DFT results

CNTaZr [R3m, no. 160] was studied in GGA-PBE, where its cell volume (hexagonal axes) equals 139.7 Å³ and its number of formula units Z equals 3. Within r2SCAN+rVV10, HLiSe [P41, no. 76] is found to have a unit cell volume of 213.5 Å³ and a number of formula units Z of 4. Within r²SCAN, AsGaN2V4 [P-6m2, no. 187] is found to have a unit cell volume (Z = 1) of 94.64 Å³. Within HSE, Ga3Ir4Zn [R-3m, no. 166] is found to have a volume of the unit cell (hexagonal axes, Z = 3) of 328.2 Å³. Within rev-vdW-DF2, AlB2N3 [Cm, no. 8] is found to have a volume of the conventional unit cell of 104.7 Å³ and a number of formula units Z of 2. Ba2HgO3 [R-3m] was studied in r²SCAN, where its cell volume (hexagonal axes) equals 408.6 Å³, its number of atoms in the cell equals 18 and its volume per atom equals 22.70 Å³. Within r²SCAN, AuPd3Ta4 [Pm, no. 6] is found to have a unit cell volume (8 atoms) of 134.3 Å³. Within SevenNet-0 (machine-learned potential), MgO4Sr [P21/c, no. 14] is found to have a unit cell volume (Z = 2) of 148.4 Å³ and a volume per atom of 12.37 Å³.